Q: What does DFT-r2SCAN give for Li3LuCl6 (C2)?
A: The bulk modulus B$_{0}$ is 20 GPa.